Ag2ScZr2S6 (P-31m) was studied in r²SCAN, where its interband ε2 (0.5 eV) equals 4.4, its interband ε2 (0.75 eV) equals 1.1, its interband ε2 (1 eV) equals 0.34, its interband ε2 (1.25 eV) equals 0.13, its interband ε2 (1.5 eV) equals 0.39 and its interband ε2 (2 eV) equals 2.9.